Calculated properties

r²SCAN predicts that TiMnIr6 [P4/mmm] has a net moment m per formula unit of 0.00 μ_B.

r²SCAN predicts that rhombohedral CaCdHf2O6 [No. 146] has a net moment m per formula unit of 0.00 μ_B.

HSE predicts that tetragonal FePt5Zn4 [No. 123] (remark: another spin order may be lower) has a net moment m per formula unit of 3.97 μ_B.

r2SCAN+D4 predicts that AlSeCl7 [R3m] has a net moment m per formula unit of 0.00 μ_B.

r2SCAN+rVV10 predicts that monoclinic Zn2Ga2S5 [No. 5] has a net moment m per formula unit of 0.00 μ_B.

r²SCAN predicts that orthorhombic Ag2ZrF6 [No. 31] has a net moment m per formula unit of 0.00 μ_B.

r2SCAN+rVV10 gives monoclinic Li2CaNpTe4 [No. 10] a net moment m per formula unit of 0.00 μ_B.

r²SCAN gives monoclinic IrCo4 [No. 12] (remark: another spin order may be lower) a net moment m per formula unit of 8.13 μ_B.

r2SCAN+rVV10 predicts that NaUSn2S6 [R3] has a net moment m per formula unit of 1.0 μ_B.

r2SCAN+U+rVV10 gives tetragonal CsW2Cl7 [No. 139] a net moment m per formula unit of 0.00 μ_B.

r²SCAN predicts that trigonal Li18Zr9AsN17 [No. 156] has a net moment m per formula unit of 0.00 μ_B.

GGA-PBEsol gives anhydrite II (calcium sulphate) a net moment m per formula unit of 0.00 μ_B.

r²SCAN predicts that tetragonal Co2RhPt2 [No. 83] has a net moment m per formula unit of 5.71 μ_B.

r²SCAN gives TaAg55Al8 [P4/mmm] a net moment m per formula unit of 0.00 μ_B.

HSE12s predicts that rhombohedral InFeNAs [No. 160] (remark: another spin order may be lower) has a net moment m per formula unit of 4.02 μ_B.

r²SCAN gives zircon-type scandium vanadate [No. 141] a net moment m per formula unit of 0.00 μ_B.